- BiSn2Rb2P (space group P3m1, No. 156): r²SCAN+rVV10 ħω_p 0.33 eV, square root of the mean-square Fermi velocity 2.24 ×10⁵ m/s, minimum unscreened plasma frequency 0.04 eV, largest principal plasma frequency 0.40 eV, product of bulk resistivity and mean free path (ρ_0λ) along the optimal axis 772 ×10⁻¹⁶ Ω m²
- saltonseaite (MnNaK3Cl6): r²SCAN+U+rVV10 and HSE06 ν of the strongest IR band 184 1/cm, intensity of the strongest infrared line 358 km/mol, total infrared intensity 1376 km/mol, highest LO frequency of the IR-active modes 260 1/cm
- PtRhFeW (space group I-4m2, No. 119): DFT-r2SCAN product of resistivity and electron mean free path along the least favourable axis 12.5 ×10⁻¹⁶ Ω m², charge-current spin polarization P_j -23 %
- AuS (space group C2/m), at 600 K: r²SCAN+rVV10 50% thermal conductivity accumulation frequency 93 1/cm, 90% thermal conductivity accumulation frequency 137 1/cm